Simulation summary

r2SCAN meta-GGA gives a chemically disordered alloy of Fe$_x$Ti$_{1-x}$Pt$_3$ (x = 0.75) (space group #221) an E$_{mix}$ of -10.9 meV per atom, a symmetric Margules parameter W of -0.233 eV per shared site, a crystal density of 17.99 g/cc and a unit-cell volume increase over the Vegard value of 0.0 %.
r2SCAN+rVV10 predicts that a chemically disordered alloy of (Sb$_x$Rh$_{1-x}$)$_2$Te$_3$ (x = 0.625) (space group #166) has an E$_{mix}$ of -1.7 meV per atom, a symmetric Margules parameter W of -0.018 eV per shared site, a crystal density of 6.99 g/cc and a unit-cell volume increase over the Vegard value of 1.4 %.
r2SCAN meta-GGA predicts that a chemically disordered alloy of Nb$_x$W$_{1-x}$B (x = 0.733) (space group #63) has an E$_{mix}$ of -19.0 meV per atom, a symmetric Margules parameter W of -0.194 eV per shared site, a crystal density of 9.59 g/cc and a unit-cell volume increase over the Vegard value of -0.4 %.
r2SCAN+rVV10 gives a random alloy of HfSiSe0.25S0.75 (space group P4/nmm) an E$_{mix}$ of 7.4 meV per atom, a symmetric Margules parameter W of 0.119 eV per shared site, a crystal density of 8.22 g/cc and a unit-cell volume increase over the Vegard value of 0.0 %.
r2SCAN meta-GGA predicts that a chemically disordered alloy of Ni$_{1-x}$Pd$_x$ (x = 0.508) (space group #225) has an E$_{mix}$ of 31.8 meV per atom, a symmetric Margules parameter W of 0.127 eV per shared site, a net spin magnetic moment per atom of 0.58 μB/atom, a crystal density of 10.55 g/cc and a unit-cell volume increase over the Vegard value of 3.2 %.
r2SCAN meta-GGA predicts that a chemically disordered alloy of NiAl$_{1-x}$Zn$_x$ (x = 0.267) (space group #221) has an E$_{mix}$ of -1.8 meV per atom, a symmetric Margules parameter W of -0.019 eV per shared site, a net spin magnetic moment per atom of 0.00 μB/atom, a crystal density of 6.81 g/cc and a unit-cell volume increase over the Vegard value of 0.0 %.
r2SCAN meta-GGA predicts that a chemically disordered alloy of Ga$_x$Sc$_{1-x}$TaO$_4$ (x = 0.35) (space group #13) has an E$_{mix}$ of 7.9 meV per atom, a symmetric Margules parameter W of 0.209 eV per shared site, a crystal density of 7.33 g/cc and a unit-cell volume increase over the Vegard value of 0.0 %.
r2SCAN meta-GGA gives a chemically disordered alloy of Ta$_x$Ti$_{1-x}$B$_2$ (x = 0.25) (space group #191) an E$_{mix}$ of -29.5 meV per atom, a symmetric Margules parameter W of -0.472 eV per shared site, a net spin magnetic moment per atom of 0.00 μB/atom, a crystal density of 6.57 g/cc and a unit-cell volume increase over the Vegard value of 0.0 %.
r2SCAN+U predicts that a chemically disordered alloy of Ni$_x$Sn$_{1-x}$O (x = 0.75) (space group #1) (remark: The cell didn't keep the structure that is given, since its atoms moved up to 2.6 Å from their sites and it was strained by 18%, so its values are those of a distorted form) has an E$_{mix}$ of 20.1 meV per atom, a symmetric Margules parameter W of 0.215 eV per shared site, a crystal density of 6.67 g/cc and a unit-cell volume increase over the Vegard value of 11.2 %.
r2SCAN meta-GGA gives a chemically disordered alloy of Fe$_x$Co$_{1-x}$Ti$_2$S$_4$ (x = 0.267) (space group #12) an E$_{mix}$ of 2.7 meV per atom, a symmetric Margules parameter W of 0.096 eV per shared site, a net spin magnetic moment per atom of 0.22 μB/atom, a crystal density of 4.05 g/cc and a unit-cell volume increase over the Vegard value of 0.4 %.
r2SCAN meta-GGA predicts that a chemically disordered alloy of Zr$_x$Hf$_{1-x}$O$_2$ (x = 0.5) (space group #14) has an E$_{mix}$ of 0.5 meV per atom, a symmetric Margules parameter W of 0.006 eV per shared site, a crystal density of 7.92 g/cc and a unit-cell volume increase over the Vegard value of 0.0 %.